- PtBaSi (space group P213): r²SCAN unit cell volume (12 atoms) 297.7 Å³
- In4S3 (space group Pnnm): r²SCAN+rVV10 unit cell volume (28 atoms) 709.2 Å³, volume per atom 25.33 Å³